Simulation summary

Compound	Symmetry	Case	Method	Result
RuMoN	I-4m2	-	GGA-PBEsol	resistivity times mean free path, ρλ (along c) 9.776 10⁻¹⁶ Ω m²
Ta3TiC2	P3m1	-	GGA-PBEsol	resistivity times mean free path, ρλ (along c) 13.31 10⁻¹⁶ Ω m²
TiNbSi	P3m1	-	GGA-PBEsol	resistivity times mean free path, ρλ (along c) 11.06 10⁻¹⁶ Ω m²
Ti2TaRu3	P4/mmm	-	GGA-PBEsol	resistivity times mean free path, ρλ (along c) 15.17 10⁻¹⁶ Ω m²; Poisson's ratio (Hill average) 0.318; longitudinal speed of sound in a polycrystal 5.868 km/s; transverse speed of sound in a polycrystal 3.030 km/s; elastic Debye temperature 413.6 K
CsCl-type ZrRu	-	biaxially strained by +3% in the (001) plane	r2SCAN meta-GGA	resistivity times mean free path, ρλ (along c) 18.16 10⁻¹⁶ Ω m²; energy relative to the unstrained cell 36.81 meV/atom; mean in-plane stress, positive in tension 11.10 GPa
WRuN	P4/nmm	-	GGA-PBEsol	resistivity times mean free path, ρλ (along c) 16.53 10⁻¹⁶ Ω m²
Zr2Ni	I4/mcm	external pressure of 6 GPa	r2SCAN meta-GGA	resistivity times mean free path, ρλ (along c) 14.35 10⁻¹⁶ Ω m²
SrSn2Si2	P-3m1	-	GGA-PBEsol	resistivity times mean free path, ρλ (along c) 59.76 10⁻¹⁶ Ω m²
LaNi2P2	I4/mmm	lattice parameters set to CaNi2P2 values	GGA-PBEsol	resistivity times mean free path, ρλ (along c) 12.04 10⁻¹⁶ Ω m²
Be	P6_3/mmc	external pressure of 5 GPa	GGA-PBEsol	resistivity times mean free path, ρλ (along c) 25.34 10⁻¹⁶ Ω m²
TiAgGa2	P3m1	-	r2SCAN meta-GGA	resistivity times mean free path, ρλ (along c) 20.94 10⁻¹⁶ Ω m²
Ti2HfC2N	I4mm	lattice parameters set to Ti2VC2N values	GGA-PBEsol	resistivity times mean free path, ρλ (along c) 10.80 10⁻¹⁶ Ω m²